First-principles data

Calculations on MnSb2S4 (C2/m) with r²SCAN+rVV10 yield a magnetic moment of 0.00 μB/atom.

Calculations on Magnéli phase V9O17 with r²SCAN+U yield a magnetic moment of 0.42 μB/atom.

With r²SCAN, we obtain for monoclinic TiAg2F7 (#15) a magnetic moment of 0.00 μB/atom.

Calculations on tetragonal Al2MnNb (#123) with r²SCAN yield a magnetic moment of 0.78 μB/atom.

Calculations on hexagonal GaAl4Mn2Ge (#187) (superlattice with a 1 + 1 repeat) with LDA yield a magnetic moment of 0.04 μB/atom.

Calculations on tetragonal UCo2N2 (#141) with r²SCAN (remark: the magnetic order is undecided) yield a magnetic moment of 0.41 μB/atom.

With r²SCAN, we obtain for hexagonal RuLi3 (#194) (in the unit cell of Mg3Ru) a magnetic moment of 0.37 μB/atom.

Calculations on FeCuP (P4/nmm) with r²SCAN yield a magnetic moment of 0.00 μB/atom.